Simulation summary

Compound  Space group  System  Method  O vacancy formation energy E_vac at the surface [eV]
Li4NiHfO6  C2  element: O  DFT-r2SCAN  0.70